Calculated properties

According to optB86b-vdW, Ba2SrAs2S6 (space group Cc) has a unit cell volume (44 atoms) of 1168 Å³. According to rigid-ion Morse (force field), BaCa₃O₁₂Ti₄ (space group Im-3m) has a unit cell volume of 470.2 Å³ and a number of formula units Z of 2. According to DFT-r2SCAN, BeMgP₄Si₂ (space group I-4) has a unit cell volume of 299.8 Å³, a number of atoms in the cell of 16 and a volume per atom of 18.74 Å³. At the PET-OMat-S (machine-learned potential) level, Cs₅H₂KTe₂ (space group I4/mmm) shows a unit cell volume of 816.3 Å³ and a number of formula units Z of 2. According to r²SCAN+rVV10, cubic perovskite HfO₃Pb has a unit cell volume of 69.95 Å³, a number of atoms in the cell of 5 and a volume per atom of 13.99 Å³. According to optB86b-vdW, zinc-blende CdS (space group F-43m) has a unit cell volume of 201.9 Å³ and a number of atoms in the cell of 8. At the MACE-MPA-0 (machine-learned potential) level, Ag₂MnSnTe₄ (space group I-42m) shows a unit cell volume of 540.8 Å³ and a number of atoms in the cell of 16. At the DFT-PBEsol level, LuO₂ (space group P-1) shows a unit cell volume of 111.3 Å³, a number of formula units Z of 3 and a volume per atom of 12.36 Å³. At the r²SCAN+rVV10 level, Se₃Te₅W₄ (space group Cm) shows a unit cell volume of 573.9 Å³ and a number of formula units Z of 2. At the DFT-r2SCAN level, Ni3Pd2Se8 (space group C2/m) shows a unit cell volume (Z = 2) of 495.0 Å³. According to DFT-r2SCAN, LiZnSb (space group F-43m) has a unit cell volume of 255.4 Å³, a number of atoms in the cell of 12 and a volume per atom of 21.28 Å³. According to BEEF-vdW, MgN₂Ta (space group R-3m) has a unit cell volume (hexagonal axes, 12 atoms) of 126.9 Å³ and a volume per atom of 10.58 Å³.